| crystal | space group | theory | result |
|---|---|---|---|
| SrCaZn4 | No. 216 | r2SCAN | states at the Fermi level per eV per atom of its element (Sr 4d) 0.92; states at the Fermi level per eV per atom of its element (Ca 3d) 0.82; states at the Fermi level per eV per atom of its element (Zn 3d) 0.009 |
| Rh2AuGa2 | No. 127 | r2SCAN | states at the Fermi level per eV per atom of its element (Rh 4d) 0.49; states at the Fermi level per eV per atom of its element (Au 5d) 0.15; states at the Fermi level per eV per atom of its element (Ga 4s) 0.030; states at the Fermi level per eV per atom of its element (Ga 4p) 0.34 |
| Zr2NiPt9 | No. 123 | r2SCAN | states at the Fermi level per eV per atom of its element (Zr 4d) 0.22; states at the Fermi level per eV per atom of its element (Ni 3d) 1.04; states at the Fermi level per eV per atom of its element (Pt 5d) 0.61 |
| MgTi4InC2 | No. 187 | r2SCAN | states at the Fermi level per eV per atom of its element (Ti 3d) 0.68; states at the Fermi level per eV per atom of its element (In 5s) 0.033; states at the Fermi level per eV per atom of its element (In 5p) 0.14; states at the Fermi level per eV per atom of its element (C 2p) 0.049 |
| LaPd6Cu6 | No. 71 | r2SCAN | states at the Fermi level per eV per atom of its element (La 5d) 0.31; states at the Fermi level per eV per atom of its element (La 4f) 0.037; states at the Fermi level per eV per atom of its element (Pd 4d) 0.21; states at the Fermi level per eV per atom of its element (Cu 3d) 0.098 |
| La6N5S | C2/m | r2SCAN | states at the Fermi level per eV per atom of its element (La 5d) 0.28; states at the Fermi level per eV per atom of its element (La 4f) 0.031; states at the Fermi level per eV per atom of its element (N 2p) 0.038; states at the Fermi level per eV per atom of its element (S 3p) 0.030 |
| La4RhPTe2 | No. 10 | r²SCAN+rVV10 | states at the Fermi level per eV per atom of its element (La 5d) 1.18; states at the Fermi level per eV per atom of its element (La 4f) 0.10; states at the Fermi level per eV per atom of its element (Rh 4d) 0.34; states at the Fermi level per eV per atom of its element (P 3p) 0.12; states at the Fermi level per eV per atom of its element (Te 5s) 0.009; states at the Fermi level per eV per atom of its element (Te 5p) 0.073 |
| AgCu2PdCl6 | P-1 | r²SCAN+U+rVV10 | states at the Fermi level per eV per atom of its element (Ag 4d) 0.17; states at the Fermi level per eV per atom of its element (Cu 3d) 0.15; states at the Fermi level per eV per atom of its element (Pd 4d) 0.67; states at the Fermi level per eV per atom of its element (Cl 3p) 0.21 |
| Y2Cu7 | No. 166 | r2SCAN | states at the Fermi level per eV per atom of its element (Y 4d) 1.22; states at the Fermi level per eV per atom of its element (Cu 3d) 0.15 |
| Ca3CuIn3Sn2 | No. 189 | r2SCAN | states at the Fermi level per eV per atom of its element (Ca 3d) 0.17; states at the Fermi level per eV per atom of its element (Cu 3d) 0.067; states at the Fermi level per eV per atom of its element (In 5s) 0.073; states at the Fermi level per eV per atom of its element (In 5p) 0.20; states at the Fermi level per eV per atom of its element (Sn 5s) 0.027; states at the Fermi level per eV per atom of its element (Sn 5p) 0.24 |
| ScMgIrCu | No. 216 | r2SCAN | states at the Fermi level per eV per atom of its element (Sc 3d) 0.83; states at the Fermi level per eV per atom of its element (Ir 5d) 0.26; states at the Fermi level per eV per atom of its element (Cu 3d) 0.074 |
| Fe14RhIr | No. 123 | r2SCAN | states at the Fermi level per eV per atom of its element (Fe 3d) 0.60; states at the Fermi level per eV per atom of its element (Rh 4d) 0.26; states at the Fermi level per eV per atom of its element (Ir 5d) 0.36 |